Simulation summary

| compound | space group | method | remark | result |
|---|---|---|---|---|
| CaAl2Si2O8 | P21 | r2SCAN meta-GGA | signs depend on the cell's orientation | r32 -0.49 pm/V; r61 0.34 pm/V; r22 0.29 pm/V; r43 -0.17 pm/V; r52 -0.15 pm/V; r63 -0.12 pm/V |
| Ga₇Au₄Ca₃ | #12 | r2SCAN meta-GGA | - | C11 134 GPa; C12 51.1 GPa; C13 47.2 GPa; C22 126 GPa; C23 64.5 GPa; C33 109 GPa |